Computed values

formula; space group; system; theory; net moment [μB/atom]
CuGa15S16; P3m1; -; HSE06+D3; 0.00
MoTaS₃Te; P3m1, No. 156; -1% (0001) biaxial strain; DFT-LDA; 0.00